{"compound": "Ti6ZnSi", "space_group": "Pm-3", "method": "PBEsol+DMFT", "electronic heat capacity coefficient γ [mJ/(mol K²)]": 30.352}
{"compound": "La2ZnNiSb2 (lanthanum zinc nickel antimonide)", "space_group": "P-6m2, No. 187", "method": "PBEsol+DMFT", "electronic heat capacity coefficient γ [mJ/(mol K²)]": 9.546}
{"compound": "Ag2PbCuBr6 (silver lead copper bromide)", "space_group": "P1, No. 1", "method": "r2SCAN+U+rVV10", "energy above hull [meV/atom]": 60, "states at Fermi level [per eV per atom]": 0.32, "unenhanced Sommerfeld coefficient [mJ/(mol K²)]": 7.6, "density [g/cm³]": 5.84, "formation energy with spin-orbit coupling [eV/atom]": -0.537}
{"compound": "Sr4MgAg3", "space_group": "Pmm2", "method": "r²SCAN", "energy above hull [meV/atom]": 26, "cohesive energy [eV/atom]": 2.40, "states at Fermi level [per eV per atom]": 0.59, "unenhanced Sommerfeld coefficient [mJ/(mol K²)]": 11.12, "density [g/cm³]": 4.33}